Computed values

Calculations on hexagonal LaAgSb in P63/mmc with MACE-MPA-0 (machine-learned potential) yield a cell volume V of 161.0 Å³, a number of formula units Z of 2 and a volume per atom of 26.83 Å³. With mBEEF, we obtain for Zr3Ti3Zn2Si in P-62m (remark: doubtful: it relaxed to a cell whose proportions differ from the given one's by over 8%) a cell volume V (Z = 1) of 161.4 Å³ and a volume per atom of 17.93 Å³. Calculations on trigonal PdNi2 in P-3m1 with PBEsol yield a cell volume V (Z = 2) of 71.96 Å³. Calculations on delafossite CuAlO2 in R-3m with HSE06 yield a cell volume V (hexagonal axes) of 119.5 Å³ and a number of atoms in the cell of 12. Calculations on hexagonal TaZrS4 in P-6m2 with PBE+D3(BJ) yield a cell volume V of 120.8 Å³, a number of atoms in the cell of 6 and a volume per atom of 20.13 Å³. Calculations on orthorhombic YAu in Cmcm with PBEsol yield a cell volume V of 184.5 Å³, a number of formula units Z of 4 and a volume per atom of 23.06 Å³. With SevenNet-l3i5 (machine-learned potential), we obtain for monoclinic Na2CdSiSeTe3 in Cm a cell volume V (16 atoms) of 512.9 Å³. With PET-OMat-S (machine-learned potential), we obtain for SnGeSi in Imma a cell volume V of 317.7 Å³ and a number of formula units Z of 4. Calculations on tetragonal Ni6IrCu in I41/amd with r2SCAN yield a cell volume V of 358.1 Å³, a number of formula units Z of 4 and a volume per atom of 11.19 Å³. Calculations on trigonal Al3AsS3 in P3m1 with r2SCAN+rVV10 yield a cell volume V (7 atoms) of 142.6 Å³. Calculations on face-centered tetragonal In with r2SCAN yield a cell volume V (2 atoms) of 52.69 Å³ and a volume per atom of 26.35 Å³. With LDA, we obtain for tetragonal Ni5GaAs in P4/mmm a cell volume V of 80.24 Å³, a number of formula units Z of 1 and a volume per atom of 11.46 Å³.